At the r²SCAN level, the (100) facet of orthorhombic PbSiC<sub>2</sub> (Pna2<sub>1</sub>) shows a VBM depth below vacuum of 4.72 eV.
At the r²SCAN level, orthorhombic CoNiB (Fmmm) shows a magnitude of the Ni quadrupole coupling constant of 16.1 MHz, a highest nuclear quadrupole resonance frequency of nickel of 8.47 MHz, an electric field gradient V<sub>zz</sub> at B of 0.75 ×10²¹ V/m², a B-site field-gradient asymmetry parameter of 0.18, a magnitude of the B quadrupole coupling constant of 0.734 MHz and a highest nuclear quadrupole resonance frequency of boron of 0.369 MHz.
At the GGA-PBEsol level, orthorhombic LaCuC<sub>2</sub> (Cmcm) shows a min. optical phonon freq. at Γ (imag. as negative) of -200.6 cm-1.
According to r²SCAN, the 121Sb Mössbauer spectrum of LaCo2SnSb (P4/nmm) has a Sb isomer shift relative to InSb of 2.29 mm/s, an electric quadrupole interaction parameter eQV_zz for antimony of 0.42 mm/s, an electric field gradient V<sub>zz</sub> at Sb of -0.95 ×10²¹ V/m² and a Sb-site field-gradient asymmetry parameter of 0.00.
At the SCAN level, α-TeVO4 (P21/c) (+1.5% biaxial strain in the (100) plane) shows a highest spin moment of any atom of 1.037 μB.
At the r²SCAN level, triclinic Hf<sub>15</sub>TaC<sub>8</sub>N<sub>8</sub> (P1) shows a shear modulus of 197 GPa and a Young's modulus of 474 GPa.
According to HSE, hexagonal BaMnH<sub>9</sub> (P6<sub>3</sub>/mmc) has a theoretical bandgap energy of 4.32 eV.
At the r²SCAN+rVV10 with HSE06 band edges level, the point defect Bi<sub>i</sub> in trigonal Bi<sub>4</sub>In<sub>2</sub>S<sub>9</sub> (P-3c1) (remark: further charges may be stable) shows a (+1/+3) defect level above the top of the valence band of 1.05 eV and a (+1/+3) defect level below the bottom of the conduction band of 0.21 eV.
According to optB88-vdW, orthorhombic Al<sub>2</sub>S<sub>2</sub>Se (Immm) has a mean atomic volume of 19.6 Å³ per atom.
At the r²SCAN level, Nb2Mn3Ru (C2/m) shows a maximum spin moment within an atomic sphere of 3.02 μB.
According to r²SCAN, Zn2PdO4 (P4122) has a mean atomic volume of 10.9 Å³ per atom.
According to r²SCAN, the (116) facet of tetragonal HfGa<sub>2</sub> (I4<sub>1</sub>/amd) has a surface energy γ of 1.34 J/m2.
According to r²SCAN, Ba2ScMg3Sn4 (P-4m2) has an electric field gradient V<sub>zz</sub> at Ba of -1.31 ×10²¹ V/m², a Ba-site field-gradient asymmetry parameter of 0.16, a magnitude of the Ba quadrupole coupling constant of 7.45 MHz, a highest nuclear quadrupole resonance frequency of barium of 3.74 MHz, an electric field gradient V<sub>zz</sub> at Sc of 0.60 ×10²¹ V/m² and a Sc-site field-gradient asymmetry parameter of 0.00.
At the r²SCAN+SOC level, CaFe2O4-type SrSc<sub>2</sub>O<sub>4</sub> shows a spin-splitting energy ΔE (VB) of 0.00 meV, a linear spin-splitting coefficient for holes of 0.00 eV Å, a magnitude of the conduction-band spin splitting of 0.00 meV and a spin-splitting coefficient α for conduction electrons of 0.00 eV Å.
At the r²SCAN level, orthorhombic MgZn<sub>2</sub>S<sub>3</sub> (Imm2) shows an average longitudinal optical (LO) phonon energy of 45 meV.
At the r²SCAN level, Pb₄SSeTe₂ (No. 160) (at 3 gigapascals) shows a min. optical phonon freq. at Γ (imag. as negative) of 38.15 cm-1.
At the r²SCAN level, the (001) surface of brezinaite (Cr3S4) (C2/m) (ending in S over Cr and, on the other side, ending in Cr over S) shows a mean surface excess energy per unit area of 1.05 J/m2 and an average isotropic surface stress (positive = tensile) of 0.8 N/m.
According to PBE0, the (Hf<sub>Si</sub> + N<sub>O</sub>) complex in alpha-quartz SiO<sub>2</sub> (remark: Hf_Si–N_O(+3) may not be converged) has a (+2/+3) defect level above the top of the valence band of 0.63 eV.
At the HSE06+D3(BJ) level, triclinic YSbSe<sub>4</sub> (P-1) (at 0.5 GPa) shows a min. optical phonon freq. at Γ (imag. as negative) of 49.59 cm-1.
According to r²SCAN+rVV10 shifted to the HSE06 gap, C15H19NO5 (P-1) has a refractive index at 589 nm nearly normal to the bc plane of 1.55, a refractive index at 589 nm at 44° to the c axis of 1.79 and a real part of the refractive index at 589 nm with the electric field 44° off the b axis of 1.85.
At the r²SCAN+rVV10 level, Na2AuSbCl6 (P1) shows a ΔE<sub>hull</sub> of 68 meV/atom, an atomisation energy per atom of 2.98 eV per atom, a volumetric mass density of 3.66 g/cm3 and a ΔE<sub>f</sub> with SOC of -1.290 eV per atom.
According to r²SCAN, tetragonal Cu<sub>3</sub>CS<sub>4</sub> (I-42m) (+1% uniaxial strain along [001], other dimensions held) has a mean distance to the closest neighbouring atom of 2.018 angstrom, a d<sub>min</sub>(S–first shell) of 1.865 angstrom and a longest S–X distance (X = first-shell neighbor) of 1.865 angstrom.
As measured, CaMg2 (P63/mmc) has a formation enthalpy of -39.3 kJ/mol. At the r²SCAN level, CaMg2 (Fd-3m) shows an E<sub>f</sub> of -0.13 eV per atom.
According to r²SCAN, CsSnAlF6 (P1) (remark: doubtful) has a min. optical phonon freq. at Γ (imag. as negative) of 26.26 cm-1, an average high-frequency dielectric constant of 2.337 and a polarization-averaged long-wavelength refractive index of 1.529.